Calculated properties

Within r²SCAN+rVV10 with HSE06 band edges, As on In's site in CuPt-ordered In2AsP (R3m) (site 3a at 0 0 0, in the growth that favours it most) (remark: further charges may be stable) is found to have a defect formation energy ΔH_D,q (q = +2, E_F = E_V) of 0.36 eV, a defect formation energy ΔH_D,q (q = +1, E_F = E_V) of 0.81 eV and a defect formation energy ΔH_D,q (q = 0, E_F = E_V) of 1.58 eV.

Substitutional La on the Ca site in Ca2Hf7O16 (R-3, #148) (at the allowed chemical potentials that minimize its formation energy) was studied in r²SCAN with HSE06 band edges, where its defect formation energy ΔH_D,q (q = +1, E_F = E_V) equals -4.48 eV.

Within r²SCAN with HSE06 band edges, Ag vacancy in La2AgP2O (C2/m) (in the growth that favours it most) is found to have a defect formation energy ΔH_D,q (q = 0, E_F = E_V) of 0.74 eV and a defect formation energy ΔH_D,q (q = -1, E_F = E_V) of 0.76 eV.

Within r²SCAN+rVV10 with HSE06 band edges, Fe on Cu's site in CuGaTeSe (Cc) (in the growth that favours it most) is found to have a defect formation energy ΔH_D,q (q = +1, E_F = E_V) of 0.07 eV, a defect formation energy ΔH_D,q (q = 0, E_F = E_V) of 0.68 eV and a defect formation energy ΔH_D,q (q = -1, E_F = E_V) of 2.71 eV.

Interstitial O in LaTa3O9 (Pnma) (in the growth that favours it most) was studied in r²SCAN with HSE06 band edges, where its defect formation energy ΔH_D,q (q = +2, E_F = E_V) equals 1.12 eV, its defect formation energy ΔH_D,q (q = +1, E_F = E_V) equals 1.12 eV, its defect formation energy ΔH_D,q (q = 0, E_F = E_V) equals 2.23 eV, its defect formation energy ΔH_D,q (q = -1, E_F = E_V) equals 4.42 eV and its defect formation energy ΔH_D,q (q = -2, E_F = E_V) equals 5.35 eV.

V vacancy in wolframite-type InVO4 (P2/c) (in the growth that favours it most) was studied in r²SCAN with HSE06 band edges (remark: further charges may be stable), where its defect formation energy ΔH_D,q (q = +3, E_F = E_V) equals 4.29 eV, its defect formation energy ΔH_D,q (q = +2, E_F = E_V) equals 4.86 eV, its defect formation energy ΔH_D,q (q = +1, E_F = E_V) equals 6.02 eV, its defect formation energy ΔH_D,q (q = 0, E_F = E_V) equals 7.18 eV, its defect formation energy ΔH_D,q (q = -1, E_F = E_V) equals 8.67 eV and its defect formation energy ΔH_D,q (q = -2, E_F = E_V) equals 11.14 eV.

A Ba vacancy in BaS3Sn (Pnma, #62) (at the allowed chemical potentials that minimize its formation energy) was studied in r²SCAN+rVV10 with HSE06 band edges (remark: further charges may be stable), where its defect formation energy ΔH_D,q (q = +4, E_F = E_V) equals -0.56 eV, its defect formation energy ΔH_D,q (q = +2, E_F = E_V) equals 0.10 eV, its defect formation energy ΔH_D,q (q = +1, E_F = E_V) equals 1.55 eV, its defect formation energy ΔH_D,q (q = 0, E_F = E_V) equals 1.45 eV and its defect formation energy ΔH_D,q (q = -2, E_F = E_V) equals 3.40 eV.

Within r²SCAN+rVV10 with HSE06 band edges, Zn vacancy in MgZnTe2 (P-4m2) (in the growth that favours it most) (remark: further charges may be stable) is found to have a defect formation energy ΔH_D,q (q = +3, E_F = E_V) of 1.89 eV, a defect formation energy ΔH_D,q (q = +2, E_F = E_V) of 1.63 eV, a defect formation energy ΔH_D,q (q = 0, E_F = E_V) of 2.19 eV, a defect formation energy ΔH_D,q (q = -1, E_F = E_V) of 2.46 eV and a defect formation energy ΔH_D,q (q = -2, E_F = E_V) of 3.61 eV.